Crystal, Symmetry, Case, Theory, Remark, Result
Ga3AlN2Sb2, P1, -, HISS, -, density of states within about 0.4 eV of the Fermi level 0.115 states/eV per atom
Zr10CrW intermetallic, P-1, -, DFT (PBEsol), -, density of states within about 0.4 eV of the Fermi level 1.357 states/eV per atom; shear modulus (Hill average) 36.59 GPa; Young's modulus (Hill average) 98.20 GPa; Poisson's ratio (Hill average) 0.342; longitudinal speed of sound in a polycrystal 4.442 km/s; transverse speed of sound in a polycrystal 2.176 km/s
SnSi6C2Ge5, P1, "neutral C vacancy (next to 3 Si and 1 Sn), 28-atom cell", AM05, -, density of states within about 0.4 eV of the Fermi level 0.207 states/eV per atom
calcium copper oxide CaCu6O8, Fm-3m, "Cl incorporated on the O sublattice, substituted fraction x = 1/32", HSE06 hybrid DFT, -, density of states within about 0.4 eV of the Fermi level 0.312 states/eV per atom
W3TaS5Te3, Pm, -, DFT-LDA, -, density of states within about 0.4 eV of the Fermi level 0.362 states/eV per atom
La4Zn4Al3In, Pm, -, MGGAC, -, density of states within about 0.4 eV of the Fermi level 0.512 states/eV per atom
beta′-Mg9Si5, -, "Sn incorporated on the Mg sublattice (4-fold site), substituted fraction x = 1/18", DFT (PBEsol), -, density of states within about 0.4 eV of the Fermi level 0.231 states/eV per atom
NpAlGa intermetallic, P6/mmm, (0001) in-plane biaxial strain of +2.4%, DFT (PBEsol), -, "density of states within about 0.4 eV of the Fermi level 1.551 states/eV per atom; spin polarisation near the Fermi level 39.62 %; largest spin moment on one atom 3.285 μB; mean in-plane stress, positive in tension 3.990 GPa"
Mg2Rh5CoB2, P4/mbm, "neutral Mg vacancy, 40-atom cell", r2SCAN meta-GGA, -, density of states within about 0.4 eV of the Fermi level 0.436 states/eV per atom; spin polarisation near the Fermi level -21.96 %; net spin moment of the cell 12.83 μB; largest spin moment on one atom 2.350 μB
V3Al, P4/mmm, "Ta substituting for V (9-fold site), 4.17% Ta", r2SCAN meta-GGA, -, density of states within about 0.4 eV of the Fermi level 0.796 states/eV per atom
MgSc2In, Pmmm, "neutral Sc vacancy, 32-atom cell", HSE06 hybrid DFT, -, density of states within about 0.4 eV of the Fermi level 0.577 states/eV per atom
Sc3Ru2Co intermetallic, Cmmm, -, AM05, -, density of states within about 0.4 eV of the Fermi level 0.868 states/eV per atom
Fe11Si5, Pm-3m, -, HISS, -, density of states within about 0.4 eV of the Fermi level 0.277 states/eV per atom; spin polarisation near the Fermi level -22.56 %; largest spin moment on one atom 3.224 μB
ScIr2Ge, I4/mmm, -, DFT-LDA, -, density of states within about 0.4 eV of the Fermi level 0.261 states/eV per atom
iron silicide Fe10Si, C2/m, -, HSE06 hybrid DFT, -, density of states within about 0.4 eV of the Fermi level 0.426 states/eV per atom; spin polarisation near the Fermi level -43.95 %; largest spin moment on one atom 2.970 μB
BaAgGa6 intermetallic, P4/mmm, -, DFT (PBEsol), "doubtful: the average over energy may be far from the value at the Fermi level itself, and can even change the other way", density of states within about 0.4 eV of the Fermi level 0.308 states/eV per atom
Ti2Mn3Si, P63/mmc, "neutral Mn vacancy, 36-atom cell", DFT (PBEsol), -, density of states within about 0.4 eV of the Fermi level 1.100 states/eV per atom
Ru5CoAl6 intermetallic, P4/mmm, "neutral Ru vacancy (site 3 of 3), periodic cell with 24 atoms", HSE06 hybrid DFT, -, density of states within about 0.4 eV of the Fermi level 0.440 states/eV per atom
barium zinc silicide Ba3Zn4Si4, C2/m, -, r²SCAN+D3(BJ)-ATM, -, density of states within about 0.4 eV of the Fermi level 0.288 states/eV per atom
iron zinc oxide FeZnO3, R-3, "Cu incorporated on the Zn sublattice, substituted fraction x = 1/8", r2SCAN meta-GGA, "doubtful: the cells may differ in a second way, such as a distortion that only some of them made, so their differences needn't come from the stated change", density of states within about 0.4 eV of the Fermi level 0.228 states/eV per atom; spin polarisation near the Fermi level 63.56 %; largest spin moment on one atom 3.931 μB
Sr2N2H, C2/c, -, BEEF-vdW, -, density of states within about 0.4 eV of the Fermi level 0.439 states/eV per atom
IrRh2Al8 intermetallic, P1, -, mBEEF, -, density of states within about 0.4 eV of the Fermi level 0.323 states/eV per atom
barium lead indium nitride BaPbIn2N2, Imma, -, HSE06 hybrid DFT, -, density of states within about 0.4 eV of the Fermi level 0.193 states/eV per atom
LaAg3Al2 intermetallic, P6/mmm, -, DFT (PBEsol), -, density of states within about 0.4 eV of the Fermi level 0.569 states/eV per atom